{"compound": "HfSi2 on Si(111), with segregated W", "method": "r²SCAN", "γ_int [J/m^2]": 1.09}
{"compound": "MnFe₂Ge₂(111) surface", "space_group": "Pmma", "method": "r²SCAN", "surface formation energy [J/m^2]": 1.50}